First-principles data

LaMgIn4O8 [R3m] by r²SCAN -> computed band gap 0.00 eV
Cs$_4$Ca$_3$F$_{10}$ [I4/mmm, No. 139] by r²SCAN -> hole mass (in the ab plane) 3.0 m_e
MgO [Fm-3m], interstitial Co by r²SCAN with HSE06 band edges (remark: further charges may be stable) -> transition level above valence band (0/-1) 6.26 eV, transition level below conduction band (0/-1) 0.28 eV
beta-Y$_2$Si$_2$O$_7$ [C2/m, No. 12], Ni on the Y site by r²SCAN with HSE06 band edges -> unpaired electrons (charge +1) 0.00, unpaired electrons (charge 0) 3, unpaired electrons (charge -1) 2, unpaired electrons (charge -2) 1, unpaired electrons (charge -3) 0.00